We ran r2SCAN on CoAsS (space group Pca2$_{1}$, #29) (remark: signs depend on the cell's orientation) and found that its piezoelectric constant e$_{15}$ is -0.11 C/m2, its piezoelectric constant e$_{24}$ is -0.03 C/m2, its piezoelectric constant e$_{31}$ is -0.10 C/m2, its piezoelectric constant e$_{32}$ is 0.07 C/m2 and its piezoelectric constant e$_{33}$ is 0.12 C/m2. When NaEr(SO$_{4}$)$_{2}$ (space group P2$_{1}$/m, #11) is calculated with r2SCAN (remark: 4f levels left out), the bandgap pressure coefficient α$_{P}$ is -24.6 meV/GPa, the computed volumetric deformation potential of the energy gap is 0.93 eV, the computed direct-gap volume deformation potential a$_{V}$ is 1.32 eV and the B is 38.0 GPa.